Simulation summary

r2SCAN predicts that PuRhP (P63/mmc) has a Rh–P nearest-neighbor distance of 2.37 Å and a Pu–Rh nearest-neighbor distance of 3.05 Å.
r2SCAN+rVV10 gives Ba3Pt4Bi4 (P-1) a Pt–Bi nearest-neighbor distance of 2.70 Å and a Ba–Pt nearest-neighbor distance of 3.21 Å.
r2SCAN+rVV10 gives NaLiPo (P4/nmm) a Li–Po nearest-neighbor distance of 2.88 Å and a Na–Po nearest-neighbor distance of 3.20 Å.
r2SCAN predicts that La2Pd4PtSn3 (P-4m2) has a Pd–Sn nearest-neighbor distance of 2.60 Å, a Pd–Pt nearest-neighbor distance of 2.74 Å and a La–Pd nearest-neighbor distance of 3.25 Å.
r2SCAN+rVV10 predicts that C4H3N3O4 (P21/c) has a H–N nearest-neighbor distance of 1.03 Å, a C–H nearest-neighbor distance of 1.08 Å, a C–O nearest-neighbor distance of 1.22 Å, an O–N nearest-neighbor distance of 1.23 Å and a first-neighbor distance r(C–C) of 1.37 Å.
r2SCAN gives HfZr2Cu (P4/mmm) a Zr–Cu nearest-neighbor distance of 2.86 Å and a Hf–Zr nearest-neighbor distance of 3.15 Å.
r2SCAN+rVV10 gives CsK2AgO (P4/mmm) a K–O nearest-neighbor distance of 2.64 Å, a Cs–O nearest-neighbor distance of 2.90 Å and a Cs–Ag nearest-neighbor distance of 3.73 Å.
r2SCAN predicts that Zr6RhS2 (Pnnm) has a Zr–S nearest-neighbor distance of 2.65 Å and a Zr–Rh nearest-neighbor distance of 2.67 Å.
r2SCAN+rVV10 predicts that C18H12 (C2/c) has a C–H nearest-neighbor distance of 1.08 Å and a first-neighbor distance r(C–C) of 1.36 Å.
r2SCAN predicts that Ba3Au3Ga (C2/m) has an Au–Ga nearest-neighbor distance of 2.55 Å, a first-neighbor distance r(Au–Au) of 3.09 Å and a Ba–Au nearest-neighbor distance of 3.41 Å.
r2SCAN predicts that Mg4Ag2Au3 (C2/m) has a Mg–Au nearest-neighbor distance of 2.77 Å and a Mg–Ag nearest-neighbor distance of 2.79 Å.
r2SCAN predicts that Ba6Sn2F (P21/c) has a Ba–F nearest-neighbor distance of 2.72 Å and a Ba–Sn nearest-neighbor distance of 3.53 Å.